DFT results

compound	symmetry	method	result
BaScAu2Ga2	No. 164	GGA-PBEsol	unit cell volume 134.8 Å³; number of atoms in the cell 6
Ir2Rh	No. 71	SevenNet-l3i5 (machine-learned potential)	unit cell volume (6 atoms) 86.86 Å³
ZrSiO4	No. 164	MACE-MPA-0 (machine-learned potential)	unit cell volume (Z = 2) 278.1 Å³
HfTaAu	No. 129	GAM	unit cell volume (Z = 2) 115.9 Å³
C15 LaMg2	-	r²SCAN	unit cell volume (24 atoms) 680.0 Å³
Hf3ZrCo4Ni4In4	No. 215	SevenNet-l3i5 (machine-learned potential)	unit cell volume 249.6 Å³; number of atoms in the cell 16
EuTiO3Cl	No. 12	SevenNet-l3i5 (machine-learned potential)	unit cell volume (Z = 4) 384.8 Å³; volume per atom 16.03 Å³
MgAgSn2	No. 123	rMS-RPBEl	unit cell volume 90.12 Å³; number of formula units Z 1